Calculated properties

With r²SCAN, we obtain for the yttrium tungsten boride YWB₄ (Immm) a modulus of rigidity (G) of 199 GPa and a Young's modulus of elasticity of 468 GPa.